| formula | space group | theory | remark | result |
|---|---|---|---|---|
| TiCu2Al | P4/mmm | hybrid DFT (HSE06) | - | unit cell volume (Z = 1) 55.31 Å³ |
| B2 ScMg | Pm-3m | DFT (PBEsol) | - | unit cell volume (2 atoms) 45.24 Å³ |
| Ag8CuSn2 | C2/m | DFT (PBEsol) | - | cell volume (Z = 2) 378.7 Å³ |
| Hf2Sb | P6_3/mmc | DFT (r2SCAN) | - | unit cell volume 128.2 Å³; number of formula units Z 2 |
| NbSi4C5 | P3m1 | MACE-MPA-0 (machine-learned potential) | - | cell volume V (10 atoms) 113.5 Å³ |
| Ca2MnNbO6 | P4/mmm | CHGNet 0.3.0 (machine-learned potential) | - | volume of the unit cell (Z = 1) 127.0 Å³ |
| TlBiO2 | C2/c | DFT (r2SCAN) | - | unit-cell volume 350.9 Å³; number of formula units Z 4 |
| Ir7Ge2Si2 | P3m1 | PET-MAD-S 1.6 (machine-learned potential) | - | cell volume V (11 atoms) 166.1 Å³ |
| LiNbFe2SiP | P4/nmm | DFT (r2SCAN) | - | volume of the unit cell 166.4 Å³; number of formula units Z 2; volume per atom 13.87 Å³ |
| Rb2Te5 | C2/m | DFT (PBEsol) | - | unit-cell volume (Z = 2) 529.5 Å³ |
| C20H16Br2 | P-1 | r2SCAN+D3(BJ)+SOC | - | cell volume V (Z = 1) 389.9 Å³; volume per atom 10.26 Å³ |
| LiNO3 | R-3c | PET-OMAD-S (machine-learned potential) | - | unit cell volume (hexagonal axes) 283.9 Å³; number of atoms in the cell 30 |
| LiCaBi | Pnma | hybrid DFT (HSE06) | - | cell volume V (12 atoms) 312.0 Å³ |
| GeAsS | P-3m1 | r2SCAN+D4 | - | volume of the unit cell 138.4 Å³; number of atoms in the cell 6 |
| Sc3Au2Cu | P-3m1 | MACE-MPA-0 (machine-learned potential) | - | unit cell volume (12 atoms) 228.4 Å³ |
| PdPtF6 | R-3 | DFT (r2SCAN) | - | conventional cell volume (hexagonal axes) 314.4 Å³; number of formula units Z 3 |
| YNi7Al4 | Pm | HISS | - | conventional cell volume 154.7 Å³; number of atoms in the cell 12 |
| ZrOS | I-4m2 | SevenNet-0 (machine-learned potential) | - | unit cell volume (Z = 4) 238.8 Å³; volume per atom 19.90 Å³ |
| C3IN | P21/m | vdW-DF-C09 | doubtful: it relaxed to a cell whose proportions differ from the given one's by over 8% | unit cell volume 193.4 Å³; number of formula units Z 2 |
| Ni5CuAl6 | Cmmm | DFT (r2SCAN) | - | unit cell volume 285.8 Å³; number of formula units Z 2 |
| SrFeH8 | P4_2/nmc | DFT (PBE) | - | unit-cell volume 165.6 Å³; number of atoms in the cell 20 |
| LiSi2N3 | Cmc21 | PET-OMat-S (machine-learned potential) | - | unit cell volume (24 atoms) 237.4 Å³ |
| alpha-quartz GeO2 | - | rigid-ion Morse (force field) | - | unit cell volume 149.6 Å³; number of atoms in the cell 9 |
| TaNbAl6 | C2 | MACE-MPA-0 (machine-learned potential) | - | cell volume 736.5 Å³; number of formula units Z 6 |
| In2ThBr6 | C2/c | r2SCAN+rVV10 | - | conventional cell volume 1139 Å³; number of formula units Z 4 |
| LiCrO2 | C2/m | DFT (r2SCAN) | - | unit cell volume (8 atoms) 69.66 Å³; volume per atom 8.708 Å³ |
| ScGa6AlN8 | P-42m | PET-OMAD-S (machine-learned potential) | - | unit-cell volume 185.6 Å³; number of formula units Z 1 |
| In4As3Sb | Amm2 | DFT (PBE) | - | volume of the unit cell 496.7 Å³; number of formula units Z 2; volume per atom 31.04 Å³ |
| Ta2Si | P4/nmm | DFT (r2SCAN) | - | cell volume 98.64 Å³; number of atoms in the cell 6 |
| Hf2ZrC3 | I4/mmm | DFT (PBEsol) | - | unit-cell volume 148.7 Å³; number of atoms in the cell 12 |
| stibnite (Sb2S3) | - | DFT-LDA | - | cell volume (Z = 4) 459.7 Å³ |
| LaAuAsH | P3m1 | hybrid DFT (HSE06) | - | volume of the conventional unit cell 74.82 Å³; number of atoms in the cell 4 |